First-principles data

Zr6IrCu5 [Cmmm] by r²SCAN -> ρ × λ (worst axis) 14.3 ×10⁻¹⁶ Ω m², transport spin polarization Pt -23 %
Sc2Pd4ZnSn [R-3m] by r²SCAN -> L* value 67, CIELAB a* 16, CIELAB yellow-blue coordinate b* 2, C* 16
LaRhP [P63/mmc] by r²SCAN -> shear modulus 36.2 GPa, Young modulus 98.8 GPa, Poisson coefficient 0.36, D_calc 7.31 g/cc, bulk modulus of elasticity 117 GPa, A^U 0.35
Sc2PtSi2 [P4/mbm] by r²SCAN -> plasma energy 2.15 eV, Fermi velocity vF (rms) 2.76 ×10⁵ m/s, resistivity–mean free path product (ρλ) 31.8 ×10⁻¹⁶ Ω m², smallest principal plasma frequency 1.92 eV, maximum plasma frequency 2.53 eV, resistivity–mean free path product along the best axis 23.3 ×10⁻¹⁶ Ω m²